YAl<sub>11</sub> intermetallic (I4<sub>1</sub>/amd, no. 141) by r2SCAN => per-atom electron population of the occupied Y(4d) states 2.0, occupied Y 4d band centre relative to E<sub>F</sub> -2.32 eV, per-atom electron population of the occupied Al(3p) states 2.1, occupied Al 3p band centre relative to E<sub>F</sub> -4.27 eV
InF (indium fluoride) (P4/nmm, no. 129) by r²SCAN+rVV10 => per-atom electron population of the occupied In(5s) states 1.4, occupied In 5s band centre relative to E<sub>F</sub> -4.15 eV, per-atom electron population of the occupied In(5p) states 0.9, occupied In 5p band centre relative to E<sub>F</sub> -4.99 eV, per-atom electron population of the occupied F(2p) states 5.5, occupied F 2p band centre relative to E<sub>F</sub> -6.75 eV
FrCaAlF<sub>6</sub> (francium calcium aluminum fluoride) (Imma, no. 74) by r2SCAN => per-atom electron population of the occupied Al(3p) states 0.5, mean energy of the filled aluminum 3p states measured from the valence band edge -3.17 eV, per-atom electron population of the occupied F(2p) states 5.7, mean energy of the filled fluorine 2p states measured from the valence band edge -1.40 eV
AgIn<sub>6</sub>Bi<sub>2</sub> intermetallic (P2<sub>1</sub>/c, no. 14) by r²SCAN+rVV10 => per-atom electron population of the occupied Bi(6s) states 1.8, occupied Bi 6s band centre relative to E<sub>F</sub> -10.64 eV, per-atom electron population of the occupied Bi(6p) states 3.0, occupied Bi 6p band centre relative to E<sub>F</sub> -2.92 eV
Sr<sub>2</sub>Pt<sub>3</sub>ZnGe<sub>4</sub> (strontium platinum zinc germanide) (P-4m2, no. 115) by r2SCAN => per-atom electron population of the occupied Ge(4p) states 3.2, occupied Ge 4p band centre relative to E<sub>F</sub> -3.35 eV
Ba<sub>3</sub>Pd<sub>2</sub>Zn<sub>4</sub> intermetallic (C2/m, no. 12) by r2SCAN => per-atom electron population of the occupied Ba(5p) states 6.0, occupied Ba 5p band centre relative to E<sub>F</sub> -13.94 eV, per-atom electron population of the occupied Pd(4d) states 9.7, occupied Pd 4d band centre relative to E<sub>F</sub> -2.81 eV, per-atom electron population of the occupied Zn(3d) states 10, occupied Zn 3d band centre relative to E<sub>F</sub> -7.47 eV
RbCrV<sub>2</sub>O<sub>7</sub> (rubidium chromium vanadium oxide) (P2/c, no. 13) by r²SCAN+U => per-atom electron population of the occupied Rb(4p) states 6.0, mean energy of the filled rubidium 4p states measured from the valence band edge -9.19 eV, per-atom electron population of the occupied Cr(3d) states 4.0, mean energy of the filled chromium 3d states measured from the valence band edge -2.18 eV, per-atom electron population of the occupied V(3d) states 2.9, mean energy of the filled vanadium 3d states measured from the valence band edge -4.05 eV
Co<sub>2</sub>O<sub>8</sub>P<sub>2</sub>Sr (P-1, no. 2) by r²SCAN+U => per-atom electron population of the occupied Co(3d) states 7.2, mean energy of the filled cobalt 3d states measured from the valence band edge -2.44 eV, per-atom electron population of the occupied P(3p) states 1.0, mean energy of the filled phosphorus 3p states measured from the valence band edge -5.58 eV, per-atom electron population of the occupied O(2p) states 5.1, mean energy of the filled oxygen 2p states measured from the valence band edge -3.41 eV
LaNiRuSi<sub>2</sub> (lanthanum nickel ruthenium silicide) (I-4m2, no. 119) by r2SCAN => per-atom electron population of the occupied La(5d) states 2.3, occupied La 5d band centre relative to E<sub>F</sub> -2.89 eV, per-atom electron population of the occupied La(4f) states 0.2, occupied La 4f band centre relative to E<sub>F</sub> -2.13 eV, per-atom electron population of the occupied Ni(3d) states 8.8, occupied Ni 3d band centre relative to E<sub>F</sub> -2.54 eV
Sr2Zn7In (P-4m2) by r2SCAN => per-atom electron population of the occupied Zn(3d) states 10, occupied Zn 3d band centre relative to E<sub>F</sub> -7.38 eV, per-atom electron population of the occupied In(5s) states 1.6, occupied In 5s band centre relative to E<sub>F</sub> -5.58 eV, per-atom electron population of the occupied In(5p) states 3.4, occupied In 5p band centre relative to E<sub>F</sub> -2.47 eV
Sb2XeF16 (P-1) by r²SCAN+rVV10 => per-atom electron population of the occupied Sb(5s) states 0.6, mean energy of the filled antimony 5s states measured from the valence band edge -6.73 eV, per-atom electron population of the occupied Sb(5p) states 0.8, mean energy of the filled antimony 5p states measured from the valence band edge -3.40 eV, per-atom electron population of the occupied Xe(5p) states 2.1, mean energy of the filled xenon 5p states measured from the valence band edge -7.16 eV
Sc4CuAl12 (Im-3m) by r2SCAN => per-atom electron population of the occupied Sc(3d) states 2.1, occupied Sc 3d band centre relative to E<sub>F</sub> -2.16 eV, per-atom electron population of the occupied Cu(3d) states 9.7, occupied Cu 3d band centre relative to E<sub>F</sub> -4.84 eV, per-atom electron population of the occupied Al(3p) states 2.3, occupied Al 3p band centre relative to E<sub>F</sub> -3.82 eV
HfNi<sub>7</sub>As<sub>2</sub> (hafnium nickel arsenide) (I4/mmm, no. 139) by r2SCAN => per-atom electron population of the occupied Hf(5d) states 3.2, occupied Hf 5d band centre relative to E<sub>F</sub> -3.32 eV, per-atom electron population of the occupied Ni(3d) states 8.9, occupied Ni 3d band centre relative to E<sub>F</sub> -2.28 eV, per-atom electron population of the occupied As(4s) states 1.6, occupied As 4s band centre relative to E<sub>F</sub> -12.78 eV
BiCuOSe (P4/nmm, no. 129) by r2SCAN => per-atom electron population of the occupied O(2p) states 4.9, mean energy of the filled oxygen 2p states measured from the valence band edge -4.78 eV, per-atom electron population of the occupied Se(4p) states 4.9, mean energy of the filled selenium 4p states measured from the valence band edge -3.46 eV
KNaY<sub>2</sub>Cl<sub>8</sub> (potassium sodium yttrium chloride) (P2/m, no. 10) by r²SCAN+rVV10 => per-atom electron population of the occupied K(3p) states 6.0, mean energy of the filled potassium 3p states measured from the valence band edge -10.63 eV, per-atom electron population of the occupied Y(4d) states 1.6, per-atom electron population of the occupied Cl(3p) states 5.5, mean energy of the filled chlorine 3p states measured from the valence band edge -1.15 eV
V2Rh2Pd (P4/mbm) by r2SCAN => per-atom electron population of the occupied V(3d) states 3.8, occupied V 3d band centre relative to E<sub>F</sub> -2.23 eV, per-atom electron population of the occupied Rh(4d) states 8.2, occupied Rh 4d band centre relative to E<sub>F</sub> -3.54 eV, per-atom electron population of the occupied Pd(4d) states 9.3, occupied Pd 4d band centre relative to E<sub>F</sub> -2.94 eV